{"compound": "C₁₂H₂₄AgI₃S₆", "space_group": "C2/m, No. 12", "method": "r2SCAN+rVV10", "electron density-of-states effective mass [m_0]": 17, "300 K effective density of conduction-band states N_C [cm^-3]": 1.8e+21, "energy offset of the second conduction band from the first [eV]": 2.42, "hole effective mass m_p* [m_0]": 12, "valence band DOS mass [m_0]": 7.7, "valence band effective density of states N_v at 300 K [cm^-3]": 5.4e+20}
{"compound": "BiPtSbO₆", "space_group": "P312, No. 149", "method": "HSE06", "calculated smallest direct gap [eV]": 3.30}